Computed values

When La2AlRhO6 (#225) is calculated with r2SCAN, the mean Bader atomic volume of lanthanum is 17.4 Å³, the mean Bader atomic volume of aluminum is 3.0 Å³, the mean Bader atomic volume of rhodium is 10.5 Å³ and the mean Bader atomic volume of oxygen is 11.2 Å³.
We ran r2SCAN+SOC on holes in spinel Y2MgS4 and found that its Seebeck coefficient at room temperature and a carrier concentration of 1e+18 cm⁻³ is 592 uV/K, its Seebeck coefficient at room temperature and a carrier concentration of 1e+19 cm⁻³ is 396 uV/K, its Seebeck coefficient at room temperature and a carrier concentration of 1e+20 cm⁻³ is 212 uV/K and its Seebeck coefficient at room temperature and a carrier concentration of 1e+21 cm⁻³ is 86 uV/K.
When Pb2MgSnSe4 (P2/m) (+0.75% uniaxial strain along [010]) is calculated with CHGNet 0.3.0 (machine-learned potential), the lowest Γ-point phonon frequency excluding acoustic modes (imaginary reported as negative) is 19.03 cm^-1.
When Zn2WO4 (#15) is calculated with r2SCAN+U, the zinc 3d occupation number per atom is 10, the mean energy of the filled zinc 3d states measured from the valence band edge is -6.20 eV, the tungsten 5d occupation number per atom is 3.0, the mean energy of the filled tungsten 5d states measured from the valence band edge is -6.44 eV, the oxygen 2p occupation number per atom is 5.0 and the mean energy of the filled oxygen 2p states measured from the valence band edge is -5.05 eV.
When Y3NbO7 (#20) is calculated with r2SCAN, the cell volume per atom is 13.3 A^3/atom.
We ran r2SCAN with HSE06 band edges on a Si vacancy defect in CdSiP2 (#122) and found that its emission FWHM at room temperature for electron capture in charge state +2 is 0.38 eV.
When HfFeP (P-62m) is calculated with r2SCAN, the cell volume per atom is 14.0 A^3/atom.
We ran PBEsol on Hf3Sc3Ru4Ir2 (#123) and found that its bulk modulus B0 is 195 GPa.
When non-crystalline GeSeS (atomic ratio Ge:Se:S = 25:70:5) is calculated with r2SCAN+rVV10 (remark: a learned potential made the glass; this method failed its lab check; its conductivities tend to be low), the Allen–Feldman κ at 600 K is 0.134 W/(m K).
We ran r2SCAN+rVV10 on Sc3AsTe3 (100) (#11) and found that its WF is 5.20 eV.
We ran r2SCAN on BaAg2Al2 (#139) and found that its ρ × λ (worst axis) is 26.0 ×10⁻¹⁶ Ω m².
When the CuAlSe2 (110)/SnO (001) interface is calculated with r2SCAN+rVV10, the interface separation energy is 0.41 J/m^2, the closest atomic contact across the interface is 2.57 angstrom and the potential step due to the interface dipole is 1.02 eV.
We ran PBEsol+DMFT on MgVO3 (#63) (uniaxial strain ∥ [001]: -3%) and found that its largest local d moment surviving at long times in the paramagnet is 1.007 μB and its largest instantaneous d-electron local moment is 1.584 μB.
When tetragonal scheelite LuNbO4 is calculated with r2SCAN (remark: doubtful), the me* is 2.30 m_e.
We ran r2SCAN+rVV10 on amorphous Ge19As17S33Se31 (remark: a learned potential made the glass; this method failed its lab check; its conductivities tend to be low) and found that its Allen–Feldman κ at 600 K is 0.155 W/(m K).
When K3Ag2AuAs2 (C2/m) (+2.4% biaxial strain in the (001) plane) is calculated with PBEsol, the harmonic mean of the directional hole effective masses is 0.522 m_e, the strain energy is 4.005 meV atom⁻¹ and the ⟨σ∥⟩ (tension positive) is 0.963 GPa.